crystal  symmetry  system  theory  remark  mean lengths of the given structures bonds (Ge–Se) [Å]  mean lengths of the given structures bonds (Cd–Se) [Å]
Ge0.75Cd0.25Se  Pnma  random alloy  r2SCAN+rVV10  The cell didn't keep the structure that is given, since its atoms moved up to 2.6 Å from their sites and it was strained by 11%, so its values are those of a distorted form  2.56  2.84